Simulation summary

compound, symmetry, theory, result
HfZr₂PtAu₂Al₃, Amm2, PBEsol, unit cell volume (Z = 2) 320.2 Å³
TlVC₂, R3m, PBE, "unit cell volume (hexagonal axes, Z = 3) 177.2 Å³; volume per atom 14.77 Å³"
L11 PtPd, R-3m, EAM (force field), "unit cell volume (hexagonal axes, 6 atoms) 88.36 Å³"
WMo₂S₅Se, P3m1, r²SCAN+D3(BJ), unit cell volume 164.5 Å³; number of atoms in the cell 9
PtNiGe₃, P3m1, PBEsol, unit cell volume (5 atoms) 80.40 Å³
elemental fluorine, C2/m, PET-MAD-S 1.6+D3(BJ) (machine-learned potential), unit cell volume 58.69 Å³; number of atoms in the cell 4; volume per atom 14.67 Å³
trigonal barium silicide, -, r²SCAN+rVV10, unit cell volume 75.66 Å³; number of formula units Z 1
CoTeBr, C2/m, rVV10, unit cell volume (12 atoms) 284.7 Å³
CdHgZn2TeSe3, Cm, HSE06, unit cell volume 440.7 Å³; number of atoms in the cell 16; volume per atom 27.54 Å³
ZrOSe, P4/nmm, HISS+SOC, unit cell volume (Z = 2) 88.27 Å³
In2Al4N5P, P3m1, PBEsol, unit cell volume (Z = 1) 161.3 Å³; volume per atom 13.44 Å³
Ba₂CoFeO₅, Pma2, r2SCAN, unit cell volume 258.5 Å³; number of formula units Z 2
Ir₃Ni₂, C2/m, PBEsol, unit cell volume (Z = 2) 127.2 Å³
Y₃MgPt₁₂, P4/mmm, r2SCAN, unit cell volume (16 atoms) 267.0 Å³; volume per atom 16.69 Å³
Ag₄I₃Br, Pm-3m, SevenNet-0 (machine-learned potential), unit cell volume 225.9 Å³; number of formula units Z 1
RuAl, P4mm, r2SCAN, unit cell volume 107.9 Å³; number of formula units Z 4; volume per atom 13.48 Å³
CuAg₃Cd₂Ge₂S₂Te₆, P1, PET-MAD-S 1.6 (machine-learned potential), unit cell volume (16 atoms) 459.7 Å³
Ba₃Al₄, I4/mmm, r2SCAN, unit cell volume 480.5 Å³; number of formula units Z 2
Sr₅W₅Si₆, Cm, PBEsol, unit cell volume (32 atoms) 737.5 Å³; volume per atom 23.05 Å³
TiRuSi, Pnma, r²SCAN+rVV10, unit cell volume 172.0 Å³; number of atoms in the cell 12
LiFe₂Cl₆, Fdd2, r²SCAN+rVV10, unit cell volume (Z = 8) 1491 Å³
Sc₂In₂BN₅, R3m, PET-OMat-S (machine-learned potential), "unit cell volume (hexagonal axes, Z = 3) 328.0 Å³; volume per atom 10.93 Å³"
FeCo2Ni5, Cmmm, r2SCAN, unit cell volume 172.1 Å³; number of formula units Z 2; volume per atom 10.76 Å³
Al₃NAs₂, Imm2, PET-MAD-S 1.6 (machine-learned potential), unit cell volume 213.4 Å³; number of atoms in the cell 12
Ga5P2As3, Imm2, r2SCAN, unit cell volume 433.9 Å³; number of formula units Z 2
TaVN, P3m1, r2SCAN, unit cell volume (Z = 1) 35.91 Å³
zircon-type erbium orthophosphate, -, PBE, unit cell volume 287.8 Å³; number of formula units Z 4
Y₂ScInAl₈N₁₂, Cm, r2SCAN, unit cell volume 578.3 Å³; number of formula units Z 2
Cs₃RbNi₂O₄, Amm2, PBEsol, unit cell volume 492.0 Å³; number of atoms in the cell 20
C₈H₁₈N₃S₃V, P2₁, r²SCAN+rVV10, unit cell volume (Z = 2) 622.4 Å³
Ba₂ZrPtO₆, Fm-3m, r²SCAN-L, unit cell volume (Z = 4) 558.9 Å³
Y₃Sc₅O₄, C2, PBEsol, unit cell volume 403.6 Å³; number of atoms in the cell 24; volume per atom 16.82 Å³